First-principles data

[PBEsol+DMFT] Cu5AgZnO8 (Immm): largest lasting moment of a d shell in the paramagnet = 0.428 μB, largest instantaneous moment of a d shell = 0.871 μB, mass enhancement of the quasiparticles = 3.218
[r²SCAN] orthorhombic Pr3Mn4Sn4(011) slab (Immm), top layer Pr, then Mn and Sn: outer atoms move out from slab middle (Pr) = -0.12 Å
[r²SCAN] tetragonal SrNiPtGa2 (P4/nmm): quadrupole coupling size (Ni) = 6.05 MHz, highest NQR line (Ni) = 3.03 MHz
[r2SCAN+SOC] chalcopyrite magnesium germanium phosphide: undoped Seebeck coefficient (a, 900 K) = -185 μV/K, undoped Seebeck coefficient (c, 900 K) = -282 μV/K
[r2SCAN with HSE06 band edges] largely disordered Sc3Tl on amorphous Al2O3 with 7 O/nm² between them (remark: a learned potential made the glass; doubtful): hole barrier = 5.313 eV
[r²SCAN] trigonal Ti3NbGe2C2 (P3m1): interband ε2 (3 eV) = 15, interband ε2 (5 eV) = 13
[GGA-PBEsol] cubic Sr6AlFeO2 (Fm-3m), -1% uniaxial deformation along [111]: density of states within about 0.2 eV of the Fermi level = 1.110 states/eV per atom, spin polarisation near the Fermi level = -60.87 %, largest spin moment on one atom = 2.755 μB, energy relative to the unstrained cell = 0.580 meV/atom, uniaxial stress, positive in tension = -0.755 GPa
[r2SCAN with HSE06 band edges] β-tantalum oxynitride, oxygen-on-nitrogen antisite (remark: further charges may be stable): transition level above valence band (+1/0) = 3.10 eV, transition level below conduction band (+1/0) = 0.02 eV
[HSE] orthorhombic Rb2Rh3S4 (Fmmm): computed band gap = 1.24 eV
[r2SCAN+rVV10] FrTiTe2 (C2/c): energy above hull = 0.0 meV/atom, density = 5.20 g/cm³, formation energy with spin-orbit coupling = -1.056 eV/atom
[r2SCAN+U] monoclinic Cs4NpBr7 (C2/m): other spins edge below the valence band top = 0.81 eV, other spins edge above the conduction band bottom = 0.82 eV
[r2SCAN+rVV10] NaPb2PuCl8 (P2/m): volume = 29.9 Å³ per atom
[r²SCAN] Sc4O (Cmce): lattice constant a = 6.489 Å, lattice constant b = 11.54 Å, lattice constant c = 5.213 Å, density = 3.332 g/cm³, mean distance to the nearest neighbour = 2.241 Å, shortest distance from Sc to its first shell of neighbours = 2.241 Å
[r2SCAN+SOC] trigonal Tl3Mg2SnCl9 (P-3m1): valence spin splitting = 0.00 meV, valence spin splitting coefficient α = 0.00 eV Å, conduction spin splitting = 0.00 meV, conduction spin splitting coefficient α = 0.00 eV Å
[r2SCAN+U] cubic Ca3Mo2Si3O12 (Ia-3d): electrons per atom (filled shells, Mo 4d) = 4.1, band centre from the valence band top (filled shells, Mo 4d) = -2.75 eV, electrons per atom (filled shells, Si 3p) = 0.9, band centre from the valence band top (filled shells, Si 3p) = -5.64 eV, electrons per atom (filled shells, O 2p) = 5.2, band centre from the valence band top (filled shells, O 2p) = -4.02 eV
[optB88-vdW] tetragonal YInGa2N4 (I-4): computed smallest direct gap = 1.444 eV
[an optimally tuned hybrid (PBE-based, with a spin-orbit correction)] hexagonal RaAl(BO3)F2 (P-62c): computed excess of the least direct gap over the band gap, by the optimally tuned hybrid = 0.08 eV
[the study of adsorption in HSE06+D4 (starting from r2SCAN's structures)] trigonal TiMo2In2C2(0001) slab (P3m1): adsorption energy of H by HSE06+D4 = -0.05 eV
[r²SCAN] Sr2SeH2 (P-3m1): volume = 22.6 Å³ per atom
[r²SCAN] monoclinic Ca3Ag2Ge4 (C2/m): formation energy = -0.50 eV per atom
[r2SCAN+rVV10] amorphous Zr75Ba25 oxynitride with 13% N (remark: a learned potential made the glass; this method failed its lab check; its conductivities tend to be low): Allen-Feldman thermal conductivity at 300 K = 0.752 W/(m K), thermal diffusivity at 300 K = 0.344 mm²/s
[r2SCANh] perovskite potassium magnesium fluoride (Pm-3m): formation energy = -3.61 eV per atom
[r2SCAN+DMFT at 600 K with J = 0.7 eV and a fixed double counting] ScHf2TiFe4Sn4 (Pm), j: 0.7, double counting: fixed, bands: r2scan, kelvin: 600: magnetic ions' share of the states at the poorer edge of the gap by DMFT, taken as 0 if there is no gap or a wide band sets it = 0.00 %
[rVV10] orthorhombic Ga8BiSe7 (Aem2), pair in the far arrangement (remark: doubtful: the cell, or its vacuum, may be too small for this result): interaction energy of the pair (negative for attraction) = 0.013 eV
[HSE] K2ThMo3O12 (C2/c): computed band gap = 5.04 eV
[PET-OMAD-S (machine-learned potential)] monoclinic AgHSe (Cc): volume = 18.4 Å³ per atom
[r2SCAN+rVV10] a-Sn–In–Hf–O (18.5 at.% Sn, 9.8 at.% In, 6.6 at.% Hf and 65 at.% O) (remark: a learned potential made the glass): density = 7.120 g/cm³, Young's modulus = 114.125 GPa, mean coordination of the cations = 5.878, mean bond length = 2.096 Å, formation energy = -2.133 eV/atom
[LDA] orthorhombic ordered Zn0.75Cd0.25S0.25Se0.5Te0.25 (Ima2) (remark: doubtful: it includes the strain energy of another functional's geometry): energy of mixing from Cd4SSe2Te and Zn4SSe2Te in the Amm2 structure = 12.34 meV/atom
[PET-OMAD-S (machine-learned potential)] orthorhombic ordered SnHgSe0.5Te1.5 (Cmmm): shear modulus (Hill average) = 18.39 GPa, Young's modulus (Hill average) = 49.02 GPa, Poisson's ratio (Hill average) = 0.333, longitudinal speed of sound in a polycrystal = 2.983 km/s, transverse speed of sound in a polycrystal = 1.493 km/s, elastic Debye temperature = 164.8 K
[r2SCAN and PBEsol+U] V4SiTe4S4 (F-43m): highest polar longitudinal frequency = 412 cm-1
[r2SCAN+rVV10] rhombohedral K3Ag3Bi2 (R-3m): mean Bader basin volume (K) = 23.0 Å³, mean Bader basin volume (Ag) = 27.9 Å³, mean Bader basin volume (Bi) = 47.7 Å³
[r²SCAN] tetragonal MgNi3Zn2 (P4/mmm): interband ε2 (0.5 eV) = 26, interband ε2 (0.75 eV) = 37, interband ε2 (1 eV) = 32, interband ε2 (1.25 eV) = 25, interband ε2 (1.5 eV) = 21, interband ε2 (2 eV) = 13